C$_{12}$H$_{12}$N$_{2}$O$_{16}$Yb$_{2}$ (P$\bar{1}$) by r²SCAN+rVV10 -> hull distance 118 meV/atom, atomisation energy per atom 5.21 eV/atom, mass per unit volume 3.10 g cm⁻³, DFT+SOC formation energy -1.123 eV/atom